Task: estimate the r2SCAN+rVV10 with HSE06 band edges result for YSb (100)/RbO (001) (remark: this method failed a lab check: a barrier's change between two metals on one substrate).
Answer: n-type Schottky barrier height 2.66 eV and p-type Schottky barrier height 0.838 eV

Q: What does r2SCAN+rVV10 with HSE06 band edges give for Fm-3m VN(100) on Pmmm KAuO2(010) (remark: this method failed a lab check: a barrier's change between two metals on one substrate)?
A: The n-type Schottky barrier height is 1.81 eV and the p-type Schottky barrier height is 1.09 eV.

Q: What does r2SCAN+rVV10 with HSE06 band edges give for Fm-3m ThSe(100) on F-43m CdS(100) (remark: this method failed a lab check: a barrier's change between two metals on one substrate)?
A: The n-type Schottky barrier height is -0.394 eV and the p-type Schottky barrier height is 2.50 eV.

Task: estimate the r2SCAN+rVV10 with HSE06 band edges result for Au (100)/In4Sn3O12 (001) (remark: this method failed a lab check: a barrier's change between two metals on one substrate).
Answer: n-type Schottky barrier height 0.293 eV and p-type Schottky barrier height 2.49 eV

Q: What does r2SCAN with HSE06 band edges give for the interface between ZrSi and Si (110), with Ag segregation (remark: this method failed its lab check)?
A: The n-type Schottky barrier height is 0.40 eV and the p-type Schottky barrier height is 0.72 eV.

Task: estimate the r2SCAN with HSE06 band edges result for CaAu5 on SiGe(110) (remark: this method failed its lab check).
Answer: n-type Schottky barrier height 0.80 eV and p-type Schottky barrier height 0.24 eV

Task: estimate the r2SCAN with hybrid band edges result for amorphous Zr0.7Si0.3O1.71N0.19 on GaN (remark: a learned potential made the glass; this method failed a lab check: barrier for electrons).
Answer: electron barrier from the semiconductor into the insulator 1.897 eV

Q: What does r2SCAN+rVV10 with HSE06 band edges give for Pb (110)/ZrSiO4 (110) (remark: this method failed a lab check: a barrier's change between two metals on one substrate)?
A: The n-type Schottky barrier height is 1.49 eV and the p-type Schottky barrier height is 5.00 eV.